First-principles data

[r2SCAN with HSE06 band edges] La2SiO5 (space group C2/c), hydrogen in an interstitial position (H(i)): (+/-) charge transition level above the VBM = 4.02 eV, (+/-) charge transition level below the CBM = 2.26 eV
[hybrid DFT (HSE06)] Cd2SnGeP4 (space group I-4), cadmium monovacancy (V(Cd)), site 2c at 0 0.5 0.25 (remark: further charges may be stable): (2+/+) charge transition level above the VBM = 0.47 eV, (2+/+) charge transition level below the CBM = 0.93 eV, (+/2-) charge transition level above the VBM = 0.48 eV, (+/2-) charge transition level below the CBM = 0.92 eV
[r2SCAN with HSE06 band edges] BaMgF4 (space group Cmc2_1), substitutional lithium on the magnesium site (Li(Mg)): (+/0) charge transition level above the VBM = 0.24 eV, (+/0) charge transition level below the CBM = 9.08 eV, (0/-) charge transition level above the VBM = 1.50 eV, (0/-) charge transition level below the CBM = 7.82 eV
[r2SCAN with HSE06 band edges] Li8N2Se (space group I4_1md), native selenium interstitial (Se(i)) (remark: further charges may be stable): (-/2-) charge transition level above the VBM = 1.70 eV, (-/2-) charge transition level below the CBM = 1.30 eV
[hybrid DFT (HSE06)] In2GeS4 (space group Pnma), Ge on In's site, site 4c at 0.12 0.25 0.64: (+/-) charge transition level above the VBM = 0.85 eV, (+/-) charge transition level below the CBM = 0.45 eV
[DD-RSH-CAM] Gd2S3-type Y2O3 (space group Pnma), substitutional fluorine on the oxygen site (F(O)), site 4c at 0.03 0.25 0.39: (+/0) charge transition level above the VBM = 5.37 eV, (+/0) charge transition level below the CBM = 0.02 eV
[DD-RSH-CAM] Cd2(SO4)(OH)2 (space group C2/c), oxygen monovacancy (V(O)), site 8f at 0.18 0.13 0.8 (remark: further charges may be stable): (2+/0) charge transition level above the VBM = 3.88 eV, (2+/0) charge transition level below the CBM = 3.04 eV
[hybrid DFT (HSE06)] CaAl2O4 (space group P2_1/m), native oxygen interstitial (O(i)) (remark: further charges may be stable): (+/0) charge transition level above the VBM = 0.79 eV, (+/0) charge transition level below the CBM = 6.09 eV, (0/-) charge transition level above the VBM = 2.93 eV, (0/-) charge transition level below the CBM = 3.95 eV, (-/2-) charge transition level above the VBM = 3.76 eV, (-/2-) charge transition level below the CBM = 3.12 eV
[r2SCAN with HSE06 band edges] wurtz-kesterite Li2ZnSnSe4, tin monovacancy (V(Sn)): (2+/+) charge transition level above the VBM = 0.68 eV, (2+/+) charge transition level below the CBM = 1.89 eV, (+/0) charge transition level above the VBM = 1.27 eV, (+/0) charge transition level below the CBM = 1.31 eV, (0/2-) charge transition level above the VBM = 1.99 eV, (0/2-) charge transition level below the CBM = 0.58 eV
[r2SCAN with HSE06 band edges] Ca3Al2O6 (space group I4/mmm), native oxygen interstitial (O(i)) (remark: further charges may be stable): (-/2-) charge transition level above the VBM = 0.90 eV, (-/2-) charge transition level below the CBM = 3.31 eV
[r2SCAN with HSE06 band edges] Pb2B2O5 (space group P1), substitutional nitrogen on the oxygen site (N(O)), site 1a at 0.3 0.27 0.84: (2+/+) charge transition level above the VBM = 0.49 eV, (2+/+) charge transition level below the CBM = 3.27 eV, (+/0) charge transition level above the VBM = 1.16 eV, (+/0) charge transition level below the CBM = 2.60 eV, (0/-) charge transition level above the VBM = 1.69 eV, (0/-) charge transition level below the CBM = 2.08 eV
[hybrid DFT (HSE06)] amorphous Hf2Si2O5N2, H on O's site, mean over sites (remark: this method failed its lab check in oxides; a learned potential made the glass): (+/0) charge transition level above the VBM = 3.61 eV, (+/0) charge transition level below the CBM = 0.78 eV, (0/-) charge transition level above the VBM = 2.59 eV, (0/-) charge transition level below the CBM = 1.79 eV, (+/-) charge transition level above the VBM = 3.10 eV, (+/-) charge transition level below the CBM = 1.28 eV
[hybrid DFT (HSE06)] ZnSnF6 (space group R-3), tin-on-zinc antisite (Sn(Zn)) (remark: further charges may be stable): (2+/0) charge transition level above the VBM = 4.16 eV, (2+/0) charge transition level below the CBM = 2.20 eV
[hybrid DFT (HSE06)] Al2CS (space group P-4m2), substitutional nitrogen on the carbon site (N(C)): (+/0) charge transition level above the VBM = 1.15 eV, (+/0) charge transition level below the CBM = 0.04 eV
[hybrid DFT (HSE06)] Y4Si2O7S3 (space group I41/amd), S on Si's site (remark: further charges may be stable): (2+/0) charge transition level above the VBM = 1.21 eV, (2+/0) charge transition level below the CBM = 2.33 eV
[r2SCAN+rVV10 with HSE06 band edges] LaMg3Bi3 (space group R-3), native bismuth interstitial (Bi(i)) (remark: further charges may be stable): (3+/2+) charge transition level above the VBM = 0.47 eV, (3+/2+) charge transition level below the CBM = 0.57 eV
[r2SCAN with HSE06 band edges] BiZn2VO6 (space group P-1), substitutional chromium on the zinc site (Cr(Zn)), site 2i at 0.28 0.39 0.67: (+/0) charge transition level above the VBM = 2.74 eV, (+/0) charge transition level below the CBM = 1.31 eV, (0/-) charge transition level above the VBM = 3.39 eV, (0/-) charge transition level below the CBM = 0.65 eV
[hybrid DFT (HSE06)] MgCd3Se4 (space group P-43m), selenium monovacancy (V(Se)): (2+/0) charge transition level above the VBM = 1.35 eV, (2+/0) charge transition level below the CBM = 0.68 eV
[hybrid DFT (HSE06)] BaB2Se4 (space group Cccm), La on Ba's site: (+/0) charge transition level above the VBM = 2.33 eV, (+/0) charge transition level below the CBM = 0.21 eV
[r2SCAN with HSE06 band edges] Sr2NbN3 (space group C2/c), hydrogen in an interstitial position (H(i)): (+/-) charge transition level above the VBM = 2.26 eV, (+/-) charge transition level below the CBM = 1.10 eV
[r2SCAN with HSE06 band edges] KNb3O8 (space group Cmcm), substitutional fluorine on the oxygen site (F(O)), site 8f at 0 0.43 0.56 (remark: further charges may be stable): (+/0) charge transition level above the VBM = 3.67 eV
[r2SCAN with HSE06 band edges] Li8N2Te (space group I41md), F on Te's site: (+/0) charge transition level above the VBM = 1.71 eV, (+/0) charge transition level below the CBM = 1.67 eV, (0/-) charge transition level above the VBM = 2.37 eV, (0/-) charge transition level below the CBM = 1.02 eV
[r2SCAN+rVV10 with HSE06 band edges] Sb2F7 (space group P2_1/m), substitutional sulfur on the fluorine site (S(F)), site 2e at 0.34 0.25 0.62 (remark: further charges may be stable): (3+/+) charge transition level above the VBM = 1.42 eV, (3+/+) charge transition level below the CBM = 3.93 eV, (+/0) charge transition level above the VBM = 1.96 eV, (+/0) charge transition level below the CBM = 3.39 eV, (0/-) charge transition level above the VBM = 2.41 eV, (0/-) charge transition level below the CBM = 2.94 eV
[hybrid DFT (HSE06)] FrSc(SeO4)2 (space group P-3), Cl on O's site, site 2d at 1/3 2/3 0.13 (remark: further charges may be stable): (+/-) charge transition level above the VBM = 2.82 eV, (+/-) charge transition level below the CBM = 3.39 eV